First-principles data

compound; symmetry; functional; result
NiTlIO6; P312; r²SCAN; sizes of spin moments (with spin-orbit coupling, Ni) 1.62 μB
NpAcRb2Te4; P2/m; r²SCAN+rVV10; sizes of spin moments (with spin-orbit coupling, Np) 3.74 μB
Rh5NpCaP2; P4/mmm; r²SCAN; sizes of spin moments (with spin-orbit coupling, Np) 2.62 μB
CaUBr6; C2/c; r²SCAN+rVV10; "sizes of spin moments (with spin-orbit coupling, U) 1.82 μB; net spin moment (with spin-orbit coupling) 1.90 μB per formula unit"
KNp2I6; P-31m; r²SCAN+rVV10; "sizes of spin moments (with spin-orbit coupling, Np) 3.99 μB; net spin moment (with spin-orbit coupling) 8.77 μB per formula unit"
Na2SbF6; P42/mnm; r²SCAN; sizes of spin moments (with spin-orbit coupling, Sb) 0.17 μB
IrCoSrGe2; I-4m2; r²SCAN; sizes of spin moments (with spin-orbit coupling, Co) 0.63 μB
Pb2CuAs2O8; C2/m; r²SCAN+U; sizes of spin moments (with spin-orbit coupling, Cu) 0.70 μB
double perovskite CoCa2TeO6; -; r²SCAN+U; sizes of spin moments (with spin-orbit coupling, Co) 2.61 μB
NpCrBa2O6; Fm-3m; r²SCAN+U; "sizes of spin moments (with spin-orbit coupling, Cr) 2.45 μB; sizes of spin moments (with spin-orbit coupling, Np) 1.65 μB; net spin moment (with spin-orbit coupling) 1.12 μB per formula unit"
TaCr2O6; P-31m; r²SCAN+U; "sizes of spin moments (with spin-orbit coupling, Cr) 2.15 μB; net spin moment (with spin-orbit coupling) 5.00 μB per formula unit"
Am5LaN6; C2/m; r²SCAN; "sizes of spin moments (with spin-orbit coupling, N) 0.29 μB; net spin moment (with spin-orbit coupling) 29.18 μB per formula unit"
NpTl2Te2O8; P-1; r²SCAN+U; sizes of spin moments (with spin-orbit coupling, Np) 0.75 μB
Ir6Ni2Co3; P-1; r²SCAN; "sizes of spin moments (with spin-orbit coupling, Co) 1.98 μB; sizes of spin moments (with spin-orbit coupling, Ni) 0.58 μB"
Pt3Co; P-6m2; r²SCAN; "sizes of spin moments (with spin-orbit coupling, Co) 2.28 μB; net spin moment (with spin-orbit coupling) 3.12 μB per formula unit"
C10H22I2N10NiS2; P-1; r²SCAN+rVV10; "sizes of spin moments (with spin-orbit coupling, Ni) 1.62 μB; net spin moment (with spin-orbit coupling) 2.00 μB per formula unit"
Pu4Al4O11; Pm; r²SCAN; sizes of spin moments (with spin-orbit coupling, Pu) 4.37 μB
Cu2LaTlF8; I422; r²SCAN; "sizes of spin moments (with spin-orbit coupling, Cu) 0.76 μB; net spin moment (with spin-orbit coupling) 2.00 μB per formula unit"
OsMnLiO6; C2; r²SCAN; "sizes of spin moments (with spin-orbit coupling, Mn) 2.42 μB; sizes of spin moments (with spin-orbit coupling, Os) 0.37 μB"
OsSr2RbO5; Immm; r²SCAN; sizes of spin moments (with spin-orbit coupling, Os) 1.18 μB
IrRhNi3; P-1; r²SCAN; "sizes of spin moments (with spin-orbit coupling, Ni) 0.87 μB; sizes of spin moments (with spin-orbit coupling, Rh) 0.64 μB; sizes of spin moments (with spin-orbit coupling, Ir) 0.52 μB; net spin moment (with spin-orbit coupling) 3.55 μB per formula unit"
CsPuBr6; R-3m; r²SCAN+U; sizes of spin moments (with spin-orbit coupling, Pu) 3.44 μB
PuMg2K3Cl9; P-3m1; r²SCAN+U; "sizes of spin moments (with spin-orbit coupling, Pu) 5.31 μB; net spin moment (with spin-orbit coupling) 5.87 μB per formula unit"
Na3LaPu2Se6; C2/m; r²SCAN+rVV10; "sizes of spin moments (with spin-orbit coupling, Pu) 4.65 μB; net spin moment (with spin-orbit coupling) 9.72 μB per formula unit"
PuRaF6; R-3m; r²SCAN+U; "sizes of spin moments (with spin-orbit coupling, Pu) 3.35 μB; net spin moment (with spin-orbit coupling) 3.84 μB per formula unit"
NbCoTlS3; P2_1/m; r²SCAN; "sizes of spin moments (with spin-orbit coupling, Co) 1.53 μB; sizes of spin moments (with spin-orbit coupling, Nb) 0.34 μB"
WGdO4I; C2/m; r²SCAN; "sizes of spin moments (with spin-orbit coupling, Gd) 6.85 μB; net spin moment (with spin-orbit coupling) 6.97 μB per formula unit"
VS2I2; P-1; r²SCAN+rVV10; sizes of spin moments (with spin-orbit coupling, V) 1.06 μB
Bi3Ti2Zr3; P6_3/mcm; r²SCAN; "sizes of spin moments (with spin-orbit coupling, Zr) 0.23 μB; net spin moment (with spin-orbit coupling) 1.17 μB per formula unit"
Cs2Au2NpTe4; C2/m; r²SCAN+rVV10; "sizes of spin moments (with spin-orbit coupling, Np) 3.37 μB; net spin moment (with spin-orbit coupling) 3.13 μB per formula unit"
Cs2KPuCl6; P21/c; r²SCAN+rVV10; sizes of spin moments (with spin-orbit coupling, Pu) 4.53 μB
UCe4O10; I4/m; r²SCAN+U; "sizes of spin moments (with spin-orbit coupling, U) 0.78 μB; net spin moment (with spin-orbit coupling) 1.83 μB per formula unit"